Crystal	Space group	Method	Result
AlGaZnTe4	I-4	r2SCAN+rVV10 and r2SCAN	stiffness coefficient c11 55.1 GPa; stiffness coefficient c12 25.5 GPa; stiffness coefficient c13 29.0 GPa; stiffness coefficient c33 58.6 GPa; stiffness coefficient c44 31.3 GPa; stiffness coefficient c66 29.8 GPa
Hf4C2Bi	R-3m	r²SCAN	stiffness coefficient c11 258 GPa; stiffness coefficient c12 89.8 GPa; stiffness coefficient c13 77.2 GPa; stiffness coefficient c33 232 GPa; stiffness coefficient c44 39.5 GPa; stiffness coefficient c14 19.5 GPa
GaMn2CrN	P4/mmm	r²SCAN	stiffness coefficient c11 237 GPa; stiffness coefficient c12 76.4 GPa; stiffness coefficient c13 51.1 GPa; stiffness coefficient c33 265 GPa; stiffness coefficient c44 60.1 GPa; stiffness coefficient c66 66.2 GPa
Mo2RuS4	P-1	r²SCAN	stiffness coefficient c11 155 GPa; stiffness coefficient c12 11.0 GPa; stiffness coefficient c13 3.4 GPa; stiffness coefficient c22 151 GPa; stiffness coefficient c23 7.1 GPa; stiffness coefficient c33 137 GPa